Sr2Ca3Rh2 in C2/m was studied in r²SCAN, where its energy above hull equals 43 meV/atom, its cohesive energy equals 3.20 eV/atom, its states at Fermi level equals 0.53 per eV per atom, its unenhanced Sommerfeld coefficient equals 8.68 mJ/(mol K²) and its density equals 3.91 g/cm³.
In experiments on YCo6Ge6 (P6/mmm), the density is 8.17 g/cm³. Within r²SCAN, YCo6Ge6 in Immm, orthorhombic is found to have an energy above hull of 78 meV/atom, a cohesive energy of 4.49 eV/atom, a states at Fermi level of 0.20 per eV per atom, an unenhanced Sommerfeld coefficient of 6.2 mJ/(mol K²) and a density of 8.41 g/cm³.
Within PBEsol+DMFT, Co2AgAl in P3m1, trigonal is found to have an electronic heat capacity coefficient γ of 63.68 mJ/(mol K²).
Ta5Nb5Si6 in Cm was studied in r²SCAN, where its energy above hull equals 54 meV/atom, its cohesive energy equals 6.90 eV/atom, its states at Fermi level equals 0.46 per eV per atom, its unenhanced Sommerfeld coefficient equals 17.3 mJ/(mol K²), its density equals 10.03 g/cm³ and its formation energy with spin-orbit coupling equals -0.662 eV/atom.
CoAu2Ni2 in I4mm, tetragonal was studied in PBEsol+DMFT, where its electronic heat capacity coefficient γ equals 77.20 mJ/(mol K²).
CaMnNiAs2 in I-4m2, tetragonal was studied in r²SCAN, where its energy above hull equals 100 meV/atom, its cohesive energy equals 3.86 eV/atom, its states at Fermi level equals 0.53 per eV per atom, its unenhanced Sommerfeld coefficient equals 6.20 mJ/(mol K²) and its density equals 5.58 g/cm³.
RuSbS in P2_1/c, monoclinic was studied in r²SCAN, where its lowest optical phonon at the zone centre (negative if imaginary) equals 109.0 cm⁻¹, its mean linear thermal expansion coefficient at 300 K equals 6.640 10⁻⁶/K, its mean Grüneisen parameter at 300 K equals 1.427, its heat capacity at constant pressure at 300 K equals 67.44 J/(mol K) and its entropy at 298.15 K equals 77.34 J/(mol K).
Within r²SCAN, Lu5Ir3 in P63/mcm is found to have an energy above hull of 39 meV/atom, a cohesive energy of 6.27 eV/atom, a states at Fermi level of 0.45 per eV per atom, an unenhanced Sommerfeld coefficient of 8.48 mJ/(mol K²), a density of 13.97 g/cm³ and a formation energy with spin-orbit coupling of -0.876 eV/atom.
When VB2 (P6/mmm) is measured, the Sommerfeld coefficient is 4.83 mJ/(mol K²). hexagonal VB2 was studied in PBEsol+DMFT, where its electronic heat capacity coefficient γ equals 3.486 mJ/(mol K²).
Within PBEsol+DMFT, Ti3VC2P2 in P-3m1, trigonal (+1.2% strain applied along the [0001] axis) is found to have an electronic heat capacity coefficient γ of 10.944 mJ/(mol K²).
Within PBEsol+DMFT, the Ta2WMn(001) surface in Pmma, orthorhombic (8.8 Å slab) is found to have an electronic heat capacity coefficient γ of 8.944 mJ/(mol K²).
Cu2CdSnSe2S2 in C2, monoclinic was studied in r²SCAN, where its isochoric heat capacity (50 K) equals 72.8 J/(mol K), its isochoric heat capacity (100 K) equals 131.2 J/(mol K), its isochoric heat capacity (200 K) equals 175.2 J/(mol K), its isochoric heat capacity (298 K) equals 187.2 J/(mol K), its isochoric heat capacity (600 K) equals 196.8 J/(mol K) and its isochoric heat capacity (1000 K) equals 198.4 J/(mol K).
Within r²SCAN, Cu6Sn5 with Ni on 4 of 12 Cu sites is found to have a volume change on forming from the elements of -8.54 %, a heat of formation of -0.143 eV/atom and an energy above competing phases of -0.016 eV/atom.
Ba2Co(AsO4)2 in P-1 was studied in r2SCAN+U, where its isochoric heat capacity (50 K) equals 64 J/(mol K), its isochoric heat capacity (100 K) equals 133 J/(mol K), its isochoric heat capacity (200 K) equals 209 J/(mol K), its isochoric heat capacity (298 K) equals 250 J/(mol K), its isochoric heat capacity (600 K) equals 299 J/(mol K) and its isochoric heat capacity (1000 K) equals 315 J/(mol K).
Within r²SCAN, BaIr2GaSn in P4/nmm, tetragonal is found to have an energy above hull of 72 meV/atom, a cohesive energy of 4.98 eV/atom, a states at Fermi level of 0.38 per eV per atom, an unenhanced Sommerfeld coefficient of 4.50 mJ/(mol K²), a density of 10.84 g/cm³ and a formation energy with spin-orbit coupling of -0.480 eV/atom.
Within r2SCAN+rVV10, Sr2Y4Sb3N2 in I4/mmm is found to have an energy above hull of 107 meV/atom, a cohesive energy of 5.02 eV/atom, a states at Fermi level of 0.25 per eV per atom, an unenhanced Sommerfeld coefficient of 6.5 mJ/(mol K²), a density of 5.38 g/cm³ and a formation energy with spin-orbit coupling of -1.454 eV/atom.
Within r²SCAN, Pt3Zn8 in C2/m, monoclinic is found to have an energy above hull of 3 meV/atom, a cohesive energy of 3.08 eV/atom, a states at Fermi level of 0.22 per eV per atom, an unenhanced Sommerfeld coefficient of 5.8 mJ/(mol K²), a density of 11.96 g/cm³ and a formation energy with spin-orbit coupling of -0.440 eV/atom.
Ca2Au3Sb in Pmm2 was studied in r²SCAN, where its energy above hull equals 50 meV/atom, its cohesive energy equals 3.62 eV/atom, its states at Fermi level equals 0.35 per eV per atom, its unenhanced Sommerfeld coefficient equals 4.92 mJ/(mol K²), its density equals 9.43 g/cm³ and its formation energy with spin-orbit coupling equals -0.797 eV/atom.
Ba4SbOTe in Cmcm, orthorhombic was studied in r2SCAN+rVV10, where its energy above hull equals 66 meV/atom, its cohesive energy equals 4.30 eV/atom, its states at Fermi level equals 0.69 per eV per atom, its unenhanced Sommerfeld coefficient equals 11.41 mJ/(mol K²), its density equals 5.43 g/cm³ and its formation energy with spin-orbit coupling equals -1.862 eV/atom.
Co2As2O5 in Pccn, orthorhombic was studied in harmonic phonons (r2SCAN+U, with PBEsol+U's Born charges), where its ratio of the lowest phonon gap's upper edge to its lower (1 if there is no gap) by r2SCAN+U equals 1.1, its zero-point energy by r2SCAN+U equals 58.9 meV per atom, its vibrational entropy at 298 K by r2SCAN+U equals 197.1 J/(mol K) and its harmonic heat capacity at 298 K by r2SCAN+U equals 180.0 J/(mol K).
Within r²SCAN, Hf5PdZn4 in P4/mmm, tetragonal is found to have an energy above hull of 42 meV/atom, a cohesive energy of 4.48 eV/atom, a states at Fermi level of 0.43 per eV per atom, an unenhanced Sommerfeld coefficient of 10.1 mJ/(mol K²), a density of 11.79 g/cm³ and a formation energy with spin-orbit coupling of -0.300 eV/atom.
Within PBEsol+DMFT, NiSeO in P2_13, cubic is found to have an electronic heat capacity coefficient γ of 9.543 mJ/(mol K²).
ordered Ta2.5Nb0.5Rh in P-4m2, tetragonal was studied in r²SCAN, where its energy above hull equals 0.0 meV/atom, its cohesive energy equals 7.49 eV/atom, its states at Fermi level equals 0.40 per eV per atom, its unenhanced Sommerfeld coefficient equals 3.76 mJ/(mol K²), its density equals 14.71 g/cm³ and its formation energy with spin-orbit coupling equals -0.360 eV/atom.
Ba2AuO2F in R-3m, rhombohedral was studied in r²SCAN, where its lowest optical phonon at the zone centre (negative if imaginary) equals 51.98 cm⁻¹, its mean linear thermal expansion coefficient at 300 K equals 16.69 10⁻⁶/K, its mean Grüneisen parameter at 300 K equals 1.157, its heat capacity at constant pressure at 300 K equals 136.80 J/(mol K) and its entropy at 298.15 K equals 218.64 J/(mol K).